crystal; space group; method; remark; result
triclinic Mn6 O12 Ti1; P1̄; r2SCAN+U shifted to the HSE06 gap; -; "calculated energy difference ΔE (absorption onset minus band gap) 0.17 eV; E_onset (direct absorption, α = 10/μm) 2.58 eV; optical absorption coefficient for vertical transitions at a wavelength of 589 nm 2.6 per μm; theoretical maximum power conversion efficiency of a 0.5 μm thick solar cell from direct absorption 19.8 %"
orthorhombic Ba1 Sn1 Sr1; Pnma; r2SCAN shifted to the HSE06 gap; -; "calculated energy difference ΔE (absorption onset minus band gap) 0.24 eV; E_onset (direct absorption, α = 10/μm) 1.15 eV; optical absorption coefficient for vertical transitions at a wavelength of 589 nm 62 per μm; theoretical maximum power conversion efficiency of a 0.5 μm thick solar cell from direct absorption 6.0 %"
tetragonal Ca3 S4 Sn1; P4/mmm; r2SCAN shifted to the HSE06 gap; -; "calculated energy difference ΔE (absorption onset minus band gap) 0.02 eV; E_onset (direct absorption, α = 10/μm) 1.72 eV; optical absorption coefficient for vertical transitions at a wavelength of 589 nm 18 per μm; theoretical maximum power conversion efficiency of a 0.5 μm thick solar cell from direct absorption 24.0 %"
triclinic Cr(C₃H₆O)₂(SCN)₂; P1̄; r2SCAN+rVV10 shifted to the HSE06 gap; -; "calculated energy difference ΔE (absorption onset minus band gap) 0.08 eV; E_onset (direct absorption, α = 10/μm) 3.46 eV; optical absorption coefficient for vertical transitions at a wavelength of 589 nm 0.00 per μm; theoretical maximum power conversion efficiency of a 0.5 μm thick solar cell from direct absorption 7.5 %"
tetragonal Ca1 Cu2 S4 Sn1; I4̄2m; r2SCAN shifted to the HSE06 gap; -; "calculated energy difference ΔE (absorption onset minus band gap) 0.05 eV; E_onset (direct absorption, α = 10/μm) 2.69 eV; optical absorption coefficient for vertical transitions at a wavelength of 589 nm 3.5 per μm; theoretical maximum power conversion efficiency of a 0.5 μm thick solar cell from direct absorption 23.8 %"
trigonal C1 Eu2 F2 N2; P3̄m1; r2SCAN shifted to the HSE06 gap; -; "calculated energy difference ΔE (absorption onset minus band gap) 0.14 eV; E_onset (direct absorption, α = 10/μm) 3.12 eV; optical absorption coefficient for vertical transitions at a wavelength of 589 nm 0.00 per μm; theoretical maximum power conversion efficiency of a 0.5 μm thick solar cell from direct absorption 15.2 %"
orthorhombic Cu1 S3 Ta1; Pnma; r2SCAN shifted to the HSE06 gap; -; "calculated energy difference ΔE (absorption onset minus band gap) 0.03 eV; E_onset (direct absorption, α = 10/μm) 1.47 eV; optical absorption coefficient for vertical transitions at a wavelength of 589 nm 14 per μm; theoretical maximum power conversion efficiency of a 0.5 μm thick solar cell from direct absorption 31.8 %"
orthorhombic Cs2 S2 Se1 Ti1; Cmcm; r2SCAN+rVV10 shifted to the HSE06 gap; -; "calculated energy difference ΔE (absorption onset minus band gap) 0.00 eV; E_onset (direct absorption, α = 10/μm) 2.29 eV; optical absorption coefficient for vertical transitions at a wavelength of 589 nm 0.00 per μm; theoretical maximum power conversion efficiency of a 0.5 μm thick solar cell from direct absorption 18.8 %"
orthorhombic Mn1 Na1 Pa1 Se4; Imma; r2SCAN+rVV10 shifted to the HSE06 gap; -; "calculated energy difference ΔE (absorption onset minus band gap) 0.05 eV; E_onset (direct absorption, α = 10/μm) 2.22 eV; optical absorption coefficient for vertical transitions at a wavelength of 589 nm 2.1 per μm; theoretical maximum power conversion efficiency of a 0.5 μm thick solar cell from direct absorption 21.3 %"
monoclinic Bi1 I1 Mg1 Se2; C2/m; r2SCAN shifted to the HSE06 gap + spin-orbit coupling; -; "calculated energy difference ΔE (absorption onset minus band gap) 0.01 eV; E_onset (direct absorption, α = 10/μm) 2.16 eV; optical absorption coefficient for vertical transitions at a wavelength of 589 nm 9.2 per μm; theoretical maximum power conversion efficiency of a 0.5 μm thick solar cell from direct absorption 26.9 %"
Se2F; P1; r2SCAN+rVV10 shifted to the HSE06 gap; -; "calculated energy difference ΔE (absorption onset minus band gap) 0.03 eV; E_onset (direct absorption, α = 10/μm) 2.08 eV; theoretical maximum power conversion efficiency of a 0.5 μm thick solar cell from direct absorption 24.7 %"
trigonal Eu3 I8 Pb1; P3m1; r2SCAN+rVV10 shifted to the HSE06 gap; -; "calculated energy difference ΔE (absorption onset minus band gap) 0.57 eV; E_onset (direct absorption, α = 10/μm) 5.20 eV; optical absorption coefficient for vertical transitions at a wavelength of 589 nm 0.00 per μm; theoretical maximum power conversion efficiency of a 0.5 μm thick solar cell from direct absorption 6.9 %"
4H-PbI₂; P6₃mc; r2SCAN shifted to the HSE06 gap + spin-orbit coupling; -; "calculated energy difference ΔE (absorption onset minus band gap) 0.05 eV; E_onset (direct absorption, α = 10/μm) 2.68 eV; optical absorption coefficient for vertical transitions at a wavelength of 589 nm 0.93 per μm; theoretical maximum power conversion efficiency of a 0.5 μm thick solar cell from direct absorption 19.6 %"
monoclinic Ag3 Br1 Cl2; Cc; r2SCAN+rVV10 shifted to the HSE06 gap; -; "calculated energy difference ΔE (absorption onset minus band gap) 0.33 eV; E_onset (direct absorption, α = 10/μm) 3.90 eV; optical absorption coefficient for vertical transitions at a wavelength of 589 nm 0.00 per μm; theoretical maximum power conversion efficiency of a 0.5 μm thick solar cell from direct absorption 8.9 %"
triclinic C₁₈H₁₆O₄S₂; P1̄; r2SCAN+rVV10 shifted to the HSE06 gap; -; "calculated energy difference ΔE (absorption onset minus band gap) 0.16 eV; E_onset (direct absorption, α = 10/μm) 2.16 eV; theoretical maximum power conversion efficiency of a 0.5 μm thick solar cell from direct absorption 18.6 %"
Na2MgZn2Se4; C2/m; r2SCAN shifted to the HSE06 gap; -; "calculated energy difference ΔE (absorption onset minus band gap) 0.32 eV; E_onset (direct absorption, α = 10/μm) 3.91 eV; optical absorption coefficient for vertical transitions at a wavelength of 589 nm 0.00 per μm; theoretical maximum power conversion efficiency of a 0.5 μm thick solar cell from direct absorption 8.2 %"
NaCu2ThCl8; P-1; r2SCAN+rVV10 shifted to the HSE06 gap; -; "calculated energy difference ΔE (absorption onset minus band gap) 0.00 eV; E_onset (direct absorption, α = 10/μm) 1.05 eV; optical absorption coefficient for vertical transitions at a wavelength of 589 nm 0.16 per μm; theoretical maximum power conversion efficiency of a 0.5 μm thick solar cell from direct absorption 15.0 %"
rhombohedral Ho3 Pr1 Rb4 Se8; R3̄m; r2SCAN+rVV10 shifted to the HSE06 gap; 4f levels left out; "calculated energy difference ΔE (absorption onset minus band gap) 0.63 eV; E_onset (direct absorption, α = 10/μm) 3.46 eV; optical absorption coefficient for vertical transitions at a wavelength of 589 nm 0.00 per μm; theoretical maximum power conversion efficiency of a 0.5 μm thick solar cell from direct absorption 2.9 %"
rhombohedral Cr3 Mn1 Na3 S8; R3̄m; r2SCAN shifted to the HSE06 gap; -; "calculated energy difference ΔE (absorption onset minus band gap) 0.62 eV; E_onset (direct absorption, α = 10/μm) 2.15 eV; optical absorption coefficient for vertical transitions at a wavelength of 589 nm 8.7 per μm; theoretical maximum power conversion efficiency of a 0.5 μm thick solar cell from direct absorption 15.1 %"
orthorhombic As2 Cs1 Li1 Si1; Cmme; r2SCAN+rVV10 shifted to the HSE06 gap; -; "calculated energy difference ΔE (absorption onset minus band gap) 0.48 eV; E_onset (direct absorption, α = 10/μm) 2.41 eV; optical absorption coefficient for vertical transitions at a wavelength of 589 nm 1.6 per μm; theoretical maximum power conversion efficiency of a 0.5 μm thick solar cell from direct absorption 21.9 %"
AgCo2F12; P-1; r2SCAN+U+rVV10 shifted to the HSE06 gap; -; "calculated energy difference ΔE (absorption onset minus band gap) 0.11 eV; E_onset (direct absorption, α = 10/μm) 1.97 eV; theoretical maximum power conversion efficiency of a 0.5 μm thick solar cell from direct absorption 22.2 %"
Sc2Se3; P-3m1; r2SCAN+rVV10 shifted to the HSE06 gap; -; "calculated energy difference ΔE (absorption onset minus band gap) 0.86 eV; E_onset (direct absorption, α = 10/μm) 2.94 eV; optical absorption coefficient for vertical transitions at a wavelength of 589 nm 0.00 per μm; theoretical maximum power conversion efficiency of a 0.5 μm thick solar cell from direct absorption 4.5 %"
rhombohedral As2 Hg1 Li4; R3̄m; r2SCAN shifted to the HSE06 gap; -; "calculated energy difference ΔE (absorption onset minus band gap) 1.02 eV; E_onset (direct absorption, α = 10/μm) 2.63 eV; optical absorption coefficient for vertical transitions at a wavelength of 589 nm 1.0 per μm; theoretical maximum power conversion efficiency of a 0.5 μm thick solar cell from direct absorption 10.0 %"
orthorhombic Cu₂C₃N₃H₃I₂; Cmc2₁; r2SCAN shifted to the HSE06 gap; -; "calculated energy difference ΔE (absorption onset minus band gap) 0.08 eV; E_onset (direct absorption, α = 10/μm) 2.60 eV; optical absorption coefficient for vertical transitions at a wavelength of 589 nm 0.00 per μm; theoretical maximum power conversion efficiency of a 0.5 μm thick solar cell from direct absorption 16.7 %"